At the HSE06 + SOC level, the Hg0.1875Zn0.8125S0.4375Se0.5625/Zn0.1875Mg0.8125S0.875Se0.125 heterojunction, strained to GaAs (110) shows a band offset CBM(Zn0.1875Mg0.8125S0.875Se0.125) − CBM(Hg0.1875Zn0.8125S0.4375Se0.5625) of 0.874 eV, a band offset VBM(Hg0.1875Zn0.8125S0.4375Se0.5625) − VBM(Zn0.1875Mg0.8125S0.875Se0.125) of 1.114 eV, a calculated band gap E_g of Hg0.1875Zn0.8125S0.4375Se0.5625 of 1.951 eV and a calculated band gap E_g of Zn0.1875Mg0.8125S0.875Se0.125 of 3.939 eV.